Simulation summary

[r2SCAN meta-GGA] Ru₂GeSb (Pmc2₁), 99Ru Mössbauer parameters: site-averaged isomer shift δ_IS (rel. to Ru metal) = -0.65 mm/s
[r2SCAN meta-GGA] chromium ruthenium phosphide CrRu₃P₂ (Pmc2₁), 99Ru Mössbauer parameters: site-averaged isomer shift δ_IS (rel. to Ru metal) = -0.44 mm/s
[r2SCAN meta-GGA] CaV2Ru3 (P4/mmm), 99Ru Mössbauer spectrum: site-averaged isomer shift δ_IS (rel. to Ru metal) = 0.03 mm/s
[r2SCAN meta-GGA] NbRu6Al5 (Cmmm), 99Ru Mössbauer spectrum: site-averaged isomer shift δ_IS (rel. to Ru metal) = -0.35 mm/s